Formula  Symmetry  Theory  CP (r²SCAN, T = 300 K) [J/(mol K)]
Hf-Ti-Al compound Hf₂Ti₂Al₃  P6/mmm  r2SCAN, quasi-harmonic to first order, at constant pressure, with the electrons' part, if any  161.7